Calculated properties

Al1 Pt4 (#87); GGA-PBEsol; cell volume V (Z = 2): 148.3 Å³; volume per atom: 14.83 Å³
MnRuBi3P (Pm); r²SCAN (remark: not the ground state); conventional cell volume (6 atoms): 140.8 Å³; volume per atom: 23.46 Å³
Ga1 In3 P4 (#38); r²SCAN; unit-cell volume: 389.4 Å³; number of formula units Z: 2
Al2 La6 O1 (#225); MACE-MPA-0 (machine-learned potential); unit-cell volume: 1020 Å³; number of atoms in the cell: 36
N2 W1 Zr1 (#166); revPBE; unit cell volume (hexagonal axes, Z = 3): 135.3 Å³
Sr3SnOSe4 (Pa-3); r²SCAN; conventional cell volume (Z = 8): 1941 Å³
Te4 Ti5 (#87); GGA-PBE; cell volume (18 atoms): 390.4 Å³; volume per atom: 21.69 Å³
As1 Cd1 P1 (#33); r²SCAN+rVV10; volume of the unit cell: 298.7 Å³; number of atoms in the cell: 12
La1 Rh1 Si3 (#107); PET-OMAD-S (machine-learned potential); unit cell volume: 174.6 Å³; number of atoms in the cell: 10; volume per atom: 17.46 Å³
B2 Ba2 Cu1 O6 (#166); SOGGA; conventional cell volume (hexagonal axes, Z = 3): 396.3 Å³
Cr1 Mn1 Rh1 Zn1 (#216); r²SCAN; unit cell volume (16 atoms): 221.8 Å³; volume per atom: 13.86 Å³
O1-NiO2; vdW-DF; unit-cell volume: 31.88 Å³; number of atoms in the cell: 3
SrRu2SiP (I4mm); LDA; cell volume (Z = 2): 169.6 Å³; volume per atom: 16.96 Å³
B1 Os1 (#109); rev-vdW-DF2; conventional cell volume (Z = 4): 83.17 Å³
LuScO3 (P3m1); GGA-PBEsol; volume of the conventional unit cell: 58.60 Å³; number of formula units Z: 1
Cu1 Pd1 (#156); HSEsol+SOC; volume of the unit cell (Z = 2): 52.53 Å³
As2 Ba1 Fe1 Ni1 (#129); GGA-PBE; unit-cell volume (Z = 2): 204.2 Å³
B1 In1 N1 P1 (#156); MACE-MPA-0 (machine-learned potential); conventional cell volume (Z = 1): 56.85 Å³; volume per atom: 14.21 Å³
Cs1 K4 P2 Rb1 (#166); LAK; cell volume (hexagonal axes): 770.6 Å³; number of formula units Z: 3
IrPtSi2 (Pmc21); HSE06; unit cell volume (Z = 2): 115.7 Å³
Mo5 Nb1 (#65); AM05; volume of the conventional unit cell: 187.3 Å³; number of formula units Z: 2; volume per atom: 15.60 Å³
ScIrNiIn (F-43m); r²SCAN; unit-cell volume (Z = 4): 256.2 Å³
Ga2 S2 Te1 (#109); PET-OMAD-S+D3(BJ) (machine-learned potential); unit cell volume: 469.5 Å³; number of formula units Z: 4; volume per atom: 23.48 Å³
Fe1 Mn2 Sn3 (#65); r²SCAN (remark: doubtful); unit cell volume (Z = 2): 233.8 Å³; volume per atom: 19.48 Å³